Computed values

Formula, Space group, Theory, Remark, Result
V4C2GaSn, P-6m2, PBEsol, -, conventional cell volume (Z = 1) 98.52 Å³
yttrium titanium oxide (Y3TiO6), P-62m, WC, -, conventional cell volume 169.0 Å³; number of formula units Z 1
Ta-V-Mo-Ru compound TaVMoRu, F-43m, PET-OMat-S (machine-learned potential), -, unit cell volume 243.6 Å³; number of atoms in the cell 16; volume per atom 15.22 Å³
Y3Sc2Al3O12 garnet, -, optB86b-vdW, -, unit cell volume (Z = 8) 1882 Å³
TaN2H, R3m, r2SCAN+rVV10, -, cell volume V (hexagonal axes) 131.2 Å³; number of formula units Z 3
Y-Zn-In compound Y4Zn3In, R-3m, r2SCAN, -, unit cell volume (hexagonal axes) 568.4 Å³; number of atoms in the cell 24
Mg-Ni-In compound Mg8Ni2In, C2/m, r2SCAN, -, volume of the unit cell (22 atoms) 417.1 Å³; volume per atom 18.96 Å³
radium scandium niobium oxide (Ra2ScNbO6), Fm-3m, r2SCAN, -, unit-cell volume 579.2 Å³; number of formula units Z 4
lithium beryllium fluoride (LiBeF3), C2/c, r2SCAN, -, unit cell volume (Z = 8) 363.2 Å³
V-Cr-Fe compound V2CrFe, Fm-3m, LDA, -, unit-cell volume (Z = 4) 179.9 Å³
Sr-Pd-In-Sn compound SrPdIn2Sn, I4mm, r2SCAN, -, cell volume 257.1 Å³; number of atoms in the cell 10
Ba2CaC6O6N6, R-3, r2SCAN, -, cell volume V (hexagonal axes) 778.7 Å³; number of formula units Z 3; volume per atom 12.36 Å³
AgCuInTe3, Cm, r2SCAN, -, cell volume V (12 atoms) 366.2 Å³
GeSe2, Ibam, PBE+D3(BJ), -, cell volume V 336.9 Å³; number of atoms in the cell 12
CaFePdGe2, I-4m2, PBEsol, not the ground state, volume of the unit cell (Z = 2) 173.4 Å³
C22H2F10O2Se3, P-1, HSE06+D3(BJ), doubtful: the cell isn't fully relaxed, conventional cell volume (Z = 2) 1057 Å³
B2AsP, Cm, PET-MAD-S 1.6 (machine-learned potential), -, unit cell volume (16 atoms) 202.5 Å³
CdHg3Se3Te, Cm, WC, -, conventional cell volume 495.5 Å³; number of formula units Z 2
manganese iron gallium carbide (Mn6FeGaC2), Fm-3m, MACE-MPA-0 (machine-learned potential), -, conventional cell volume 443.3 Å³; number of atoms in the cell 40
AgTeOF3, P42/n, r2SCAN, -, unit cell volume (48 atoms) 710.4 Å³; volume per atom 14.80 Å³
copper indium oxide (CuInO2), P-6m2, PBEsol, -, unit cell volume (Z = 1) 52.75 Å³
Nb6Hg2Ga2C3, P-3m1, r2SCAN+rVV10, -, volume of the unit cell 198.5 Å³; number of atoms in the cell 13
U3PN4, R-3m, r2SCAN, -, "unit cell volume (hexagonal axes, Z = 3) 359.8 Å³"
niobium chromium carbide (NbCrC), P4/nmm, r2SCAN, -, cell volume V 69.22 Å³; number of formula units Z 2